Simulation summary

- monoclinic Ga2O3 (gallium sesquioxide) (No. 9): DFT (LDA) unit-cell volume (20 atoms) 259.6 Å³
- monoclinic Bi2O3 (bismuth sesquioxide) (No. 5): hybrid DFT (HSE06) unit-cell volume 1134 Å³, number of formula units Z 12, volume per atom 18.90 Å³
- RaPoO3 (Pm-3m): r2SCAN+rVV10 unit-cell volume (5 atoms) 86.95 Å³
- cubic Cs2TiI6 (cesium hexaiodotitanate) (No. 225): r2SCAN+rVV10 unit-cell volume (36 atoms) 1494 Å³
- germanium-I: WC unit-cell volume 188.7 Å³, number of atoms in the cell 8
- rhombohedral BaAgAsSe6 (No. 146): r2SCAN+rVV10 unit-cell volume (hexagonal axes) 845.4 Å³, number of atoms in the cell 27
- orthorhombic V3PtB4 (No. 47): DFT (r2SCAN) unit-cell volume (8 atoms) 75.12 Å³, volume per atom 9.390 Å³
- tetragonal Sr2Lu2O5 (No. 123): SevenNet-l3i5+D3(BJ) (machine-learned potential) unit-cell volume 143.1 Å³, number of formula units Z 1
- hexagonal AuPbO2 (No. 194): DFT-PBE unit-cell volume (Z = 2) 152.1 Å³
- orthorhombic Ag4ZnS3 (No. 29): r2SCAN+rVV10 unit-cell volume 1228 Å³, number of formula units Z 8, volume per atom 19.19 Å³
- tetragonal Ta3ReC2 (No. 99): DFT (r2SCAN) unit-cell volume 78.36 Å³, number of formula units Z 1
- half-Heusler MgPtSb: DFT-PBEsol unit-cell volume 247.5 Å³, number of atoms in the cell 12